DFT results

According to vdW-DF3-opt2, S4 Sn3 Ta2 (R-3m) has a conventional cell volume (hexagonal axes, Z = 3) of 582.1 Å³.
According to r2SCAN meta-GGA, Al2 Pd9 Sn1 (P4/mmm) has a volume of the conventional unit cell (Z = 1) of 180.2 Å³ and a volume per atom of 15.02 Å³.
According to DFT (PBEsol), Ca2 Cu3 O6 Ru1 (C2/m) has a unit-cell volume of 325.3 Å³, a number of atoms in the cell of 24 and a volume per atom of 13.55 Å³.
According to r2SCAN meta-GGA, melilite-type Ba2CuGe2O7 has a conventional cell volume (Z = 2) of 392.9 Å³.
According to r2SCAN meta-GGA, EuCdSn (P63mc) has a unit cell volume of 166.0 Å³, a number of atoms in the cell of 6 and a volume per atom of 27.66 Å³.
At the r2SCAN meta-GGA level, Al5 As1 P2 Sb2 (R3m) shows a conventional cell volume (hexagonal axes) of 731.2 Å³ and a number of formula units Z of 3.
According to DFT (PBEsol), In1 Rh4 Se8 (F-43m) has a volume of the conventional unit cell of 1170 Å³ and a number of atoms in the cell of 52.
According to r²SCAN+U, Cr3 Ga1 Li4 O8 (P2/m) has a volume of the conventional unit cell of 140.2 Å³ and a number of atoms in the cell of 16.
According to rVV10, Ca4Al6WO16 (I-43m) has a unit-cell volume of 839.2 Å³ and a number of formula units Z of 2.
At the HSE06 hybrid DFT level, Au3 Bi1 La3 Sb3 (R3m) shows a volume of the unit cell (hexagonal axes) of 867.0 Å³, a number of formula units Z of 3 and a volume per atom of 28.90 Å³.
According to r2SCAN meta-GGA, Al2 Be1 Rh4 Zn1 (I4/mmm) has a volume of the conventional unit cell of 202.1 Å³ and a number of formula units Z of 2.
At the r2SCAN meta-GGA level, Mg8 O16 V5 (P1) shows a unit cell volume (29 atoms) of 292.6 Å³ and a volume per atom of 10.09 Å³.